Simulation summary

strontium hexafluorosilicate (SrSiF6) [R-3m, No. 166] by DFT (r2SCAN) -> cell volume V (hexagonal axes) 279.4 Å³, number of atoms in the cell 24, volume per atom 11.64 Å³
wurtzite aluminum antimonide by r2SCAN+D3(BJ) -> cell volume V (4 atoms) 116.5 Å³
Fe3PdP [Pm-3m] by HSE12 -> cell volume V 78.54 Å³, number of formula units Z 1, volume per atom 15.71 Å³
niobium (Nb) [Im-3m, No. 229] by optB86b-vdW -> cell volume V (2 atoms) 35.58 Å³
ordered SiTe0.25S0.75 [Pmn21, No. 31] by r2SCAN+rVV10 -> cell volume V (16 atoms) 344.2 Å³, volume per atom 21.51 Å³
CaCo2ZrO6 [R32] by DFT-PBEsol -> cell volume V (hexagonal axes) 288.3 Å³, number of formula units Z 3
NbSb2Ta [Imm2, No. 44] by r2SCAN+rVV10 -> cell volume V 167.8 Å³, number of formula units Z 2, volume per atom 20.98 Å³
cristobalite-type BPO4 [I-4] by r2SCAN+rVV10 -> cell volume V 123.4 Å³, number of formula units Z 2, volume per atom 10.28 Å³
BaPdP [P21/c] by r2SCAN+rVV10 -> cell volume V (Z = 4) 298.2 Å³
hafnium diselenide (HfSe2) [Fm-3m, No. 225] by MACE-MPA-0 (machine-learned potential) -> cell volume V 281.7 Å³, number of formula units Z 4, volume per atom 23.48 Å³
MoSSe [P-6m2, No. 187] by PBE+D3(BJ) -> cell volume V (6 atoms) 110.7 Å³
Hf2Nb3WN6 [Amm2] by SevenNet-0 (machine-learned potential) -> cell volume V 265.5 Å³, number of formula units Z 2
HSeTl [I4mm, No. 107] by r2SCAN+rVV10 -> cell volume V (Z = 2) 155.1 Å³, volume per atom 25.85 Å³
Ag2H2OS [Pm, No. 6] by DFT-PBEsol -> cell volume V (6 atoms) 82.97 Å³
spinel cadmium ferrite by PBE+U -> cell volume V (56 atoms) 689.4 Å³, volume per atom 12.31 Å³
Zr2GaN [R-3m] by WC -> cell volume V (hexagonal axes) 190.4 Å³, number of atoms in the cell 12, volume per atom 15.87 Å³
NiSn4 [Ccce, No. 68] by BEEF-vdW -> cell volume V (20 atoms) 482.4 Å³, volume per atom 24.12 Å³
C5N8Si [I-4, No. 82] by PET-OMat-S (machine-learned potential) -> cell volume V (Z = 2) 212.0 Å³
CCrTa [P3m1, No. 156] by rMS-RPBEl -> cell volume V (Z = 1) 35.35 Å³
HgSTeZn [P3m1, No. 156] by DFT (LDA) -> cell volume V 101.6 Å³, number of formula units Z 1
pseudowollastonite-type strontium metasilicate by hybrid DFT (HSE06) -> cell volume V 898.2 Å³, number of atoms in the cell 60
LaCoGa5 [P4/mmm] by vdW-DF2 -> cell volume V 150.9 Å³, number of formula units Z 1
Ca2LaTaO6 [C2/m] by MACE-MPA-0 (machine-learned potential) -> cell volume V (Z = 2) 292.8 Å³, volume per atom 14.64 Å³
pyrite-type manganese diselenide [Pa-3, No. 205] by DFT (r2SCAN) -> cell volume V (12 atoms) 262.9 Å³
CsH5KP [Cm, No. 8] by DFT-PBEsol -> cell volume V 284.8 Å³, number of formula units Z 2
Au2CdGeS2Se2 [P1, No. 1] by hybrid DFT (HSE06) -> cell volume V 208.4 Å³, number of atoms in the cell 8
chalcopyrite-type CuN2P by DFT (r2SCAN) -> cell volume V (16 atoms) 152.6 Å³
anti-Ruddlesden–Popper As2Ca4O [I4/mmm, No. 139] by DFT-PBEsol -> cell volume V (14 atoms) 308.7 Å³
Tl2CuS6 [C2/c] by r2SCAN+rVV10 -> cell volume V (Z = 4) 1060 Å³
Cr2Na3Te6V [C2/m, No. 12] by r2SCAN+rVV10 -> cell volume V (Z = 2) 622.3 Å³
Al2GeMn [P4/nmm, No. 129] by DFT (r2SCAN) -> cell volume V (Z = 2) 120.6 Å³
GeInPt5 [P4/mmm, No. 123] by MACE-MPA-0 (machine-learned potential) -> cell volume V (7 atoms) 116.5 Å³